Computed values

* triclinic YbNaP2S6 in P-1, no. 2: PBE spin moment per Yb atom 0.52 μB